L10 PdPt by PBE (remark: doubtful: it includes the strain energy of another functional's geometry) => energy of mixing from Pd and Pt in the Fm-3m structure -25.30 meV/atom